First-principles data

At the r²SCAN+rVV10 with HSE06 band edges level, Se vacancy in Cd5Se4S (P3m1) (site 1b at 1/3 2/3 0.82) (remark: further charges may be stable) shows a (2+/0) level relative to the valence band maximum of 0.73 eV and a (2+/0) level's depth below the conduction band minimum of 0.84 eV.
According to hybrid DFT (HSE06), N on O's site in double perovskite Ba2ScTaO6 (Fm-3m) has a (1+/0) level relative to the valence band maximum of 1.42 eV, a donor ionization energy (1+/0) of 3.24 eV, an acceptor ionization energy (0/1−) of 1.79 eV and a (0/1−) level's depth below the conduction band minimum of 2.87 eV.
According to r²SCAN with HSE06 band edges, Ba_Sr in rock-salt strontium oxide (No. 225) has a (1+/0) level relative to the valence band maximum of 0.56 eV and a donor ionization energy (1+/0) of 4.24 eV.
According to r²SCAN+rVV10 with HSE06 band edges, Va_W in 3R-tungsten diselenide (No. 160) (remark: further charges may be stable) has a (2−/3−) level relative to the valence band maximum of 1.36 eV and a (2−/3−) level's depth below the conduction band minimum of 0.18 eV.
At the hybrid DFT (HSE06) level, N on O's site next to N on O's site in monoclinic HfO2 (P21/c) shows a (4+/3+) level relative to the valence band maximum of 1.33 eV, a (4+/3+) level's depth below the conduction band minimum of 4.35 eV, a (3+/2+) level relative to the valence band maximum of 2.09 eV, a (3+/2+) level's depth below the conduction band minimum of 3.60 eV, a (2+/1+) level relative to the valence band maximum of 2.51 eV and a (2+/1+) level's depth below the conduction band minimum of 3.18 eV.
According to DFT (r2SCAN), B on C's site next to S on C's site in C (Fd-3m) has a (1+/0) level relative to the valence band maximum of 3.17 eV and an acceptor ionization energy (0/1−) of 4.26 eV.
At the DD-RSH-CAM level, Nb_Hf in hafnium titanate (HfTiO4) (No. 2) shows a (1+/0) level relative to the valence band maximum of 4.16 eV, a donor ionization energy (1+/0) of 1.90 eV, an acceptor ionization energy (0/1−) of 4.78 eV and a (0/1−) level's depth below the conduction band minimum of 1.28 eV.
At the hybrid DFT (HSE06) level, Br on Se's site in AgInP2Se6 (P-31c) (remark: further charges may be stable) shows a (1+/1−) level relative to the valence band maximum of 0.98 eV and a (1+/1−) level's depth below the conduction band minimum of 0.47 eV.
At the DD-RSH-CAM level, Na_i in zinc oxide (ZnO) shows a (1+/0) level relative to the valence band maximum of 3.89 eV and a donor ionization energy (1+/0) of 0.03 eV.
At the hybrid DFT (HSE06) level, Cl on O's site in amorphous ZnSnO3 (mean over sites) (remark: this method failed its lab check; a learned potential made the glass; only 3 of 6 sites gave a value) shows an acceptor ionization energy (0/1−) of 2.51 eV and a (0/1−) level's depth below the conduction band minimum of 0.02 eV.
According to PBE0, La_Zr-C_O in HZO (HfZrO4) (No. 7) (ordered alloy) has a (1+/0) level relative to the valence band maximum of 3.57 eV, an acceptor ionization energy (0/1−) of 3.65 eV and a (1−/3−) level relative to the valence band maximum of 4.14 eV.
At the r²SCAN with HSE06 band edges level, Fe_Mg in Ga2MgBa2P4 (No. 12) shows a (3+/2+) level relative to the valence band maximum of 0.29 eV, a (3+/2+) level's depth below the conduction band minimum of 0.62 eV, a (2+/0) level relative to the valence band maximum of 0.53 eV and a (2+/0) level's depth below the conduction band minimum of 0.38 eV.